Co1 Ni3 Te8 [P-3m1, no. 164] | r2SCAN | total magnetic moment per formula unit: 0.00 μB
Cr1 Mn1 Te2 [P4_2/mmc, no. 131] | r²SCAN+rVV10 | total magnetic moment per formula unit: 0.00 μB
Fe6 Ge6 Zr1 [P6/mmm, no. 191] | PBEsol (remark: other calculations of this phase find no net moment) | total magnetic moment per formula unit: 8.01 μB
Cu3TiTa3O11 [R-3c] | r²SCAN+U | total magnetic moment per formula unit: 0.00 μB
Ga1 Gd3 O1 [Pm-3m, no. 221] | r²SCAN-L (remark: other calculations of this phase find no net moment) | total magnetic moment per formula unit: 21.35 μB
Ni3 Rh2 [Immm, no. 71] | HSE03 (remark: doubtful: the cell isn't fully relaxed) | total magnetic moment per formula unit: 4.91 μB
Ge2 La2 Pt1 [I4_1/amd, no. 141] | r2SCAN | total magnetic moment per formula unit: 0.00 μB
S1 Se8 [C2, no. 5] | r2SCAN | total magnetic moment per formula unit: 0.00 μB